Calculated properties

According to r²SCAN, the niobium titanium nitride Nb4TiN5 (space group Amm2, orthorhombic) has a formation energy of -1.37 eV/atom.

At the r2SCAN+U level, Na2MgGeO4 (space group P2/c, monoclinic) shows a formation energy of -2.25 eV/atom.

At the r²SCAN level, a random solid solution of Zn0.375Mg0.625GeO3 (space group R-3, rhombohedral) shows a formation energy of -2.12 eV/atom.

According to HSE06+D3(BJ), the nickel tin telluride Ni2SnTe2 (space group P6_3/mmc, hexagonal) (remark: doubtful: it includes the strain energy of another functional's geometry) has a formation energy of -0.39 eV/atom.